ditantalum carbide (Ta₂C) in Pnma by r²SCAN => free-carrier plasma energy without interband screening 2.78 eV, lowest of the three principal unscreened plasma energies 2.49 eV, lowest plasmon energy 21.88 eV, solar absorptivity of the opaque material 46 %, luminous transmittance of a 10 nm thick film 22 %, spectral width of the hyperbolic regime 0.00 eV
RbGaTe₂ in C2/c by r2SCAN+rVV10 => net magnetic moment μ 0.00 μB per atom
LaPd₃Ga₄ in P4/mmm by r²SCAN => average Bader volume of La 22.4 Å3, average Bader volume of Pd 21.7 Å3, average Bader volume of Ga 15.9 Å3
TiCu₄Zn₃ in P4/mmm by r²SCAN => reflectivity (450 nm) 54 %, reflectivity (550 nm) 51 %, reflectivity (633 nm) 51 %, reflectivity (650 nm) 51 %
Li₁₅Au₄ in I4̄3d by r²SCAN => reflectivity (450 nm) 87 %, reflectivity (550 nm) 83 %, reflectivity (633 nm) 80 %, reflectivity (650 nm) 80 %
Li₄CuTeO₆ in C2 by r²SCAN => separation of the two highest valence bands in the VBM spin channel 0.35 eV
W₂Al₂S₅O₃ in Imm2 by r²SCAN => E_form -1.35 eV atom⁻¹
Cu11V6O26 in P-1, at 600 K by r²SCAN => 50% quantile of the κ_L-weighted phonon frequency distribution 44 cm-1, 90% quantile of the κ_L-weighted phonon frequency distribution 227 cm-1
Y₄PdTe in Pnma by r²SCAN => μ_0M 0.11 T, electron spin polarisation at ε_F -4 %
Zr₆C₃ON₂ in C2/m by r²SCAN => spectral width of the hyperbolic regime 0.00 eV, avg. Im ε_inter for λ from 800 to 2500 nm 27
K₃PbMn₂Cl₉ in P3̄m1 by r2SCAN+U+rVV10 shifted to the HSE06 gap => static refractive index n(0) 1.77, high-frequency dielectric constant 3.14, n at 589 nm 1.81, long-wavelength Δn 0.036, optical birefringence at 589 nm 0.041, constringence 26
cubic SrTcO₃ by r²SCAN => calculated minimum direct band gap 1.61 eV, calculated fundamental gap including spin–orbit effects 1.45 eV
KMo₄O₆ in P4/mbm, non-spin-polarized by r²SCAN => ρ 6.45 g cm⁻³, cohesive energy 5.60 eV atom⁻¹, D(E_F) 0.281 per eV per atom
Ca₂RhAu₃Ge₄ in P4̄m2 by r²SCAN => optical dielectric constant (real part, 633 nm) -6.5, imaginary part of the dielectric function at 633 nm 10
CdHfN₂ in I4₁/amd, cell parameters taken from MgHfN₂ by r²SCAN (remark: without LO-TO splitting) => top zone-centre optical mode 628 cm-1
Ca₇Si₃N₂ in P2/m by r²SCAN => average Bader charge of Ca 1.35 e, average Bader charge of Si -1.80 e, average Bader charge of N -2.04 e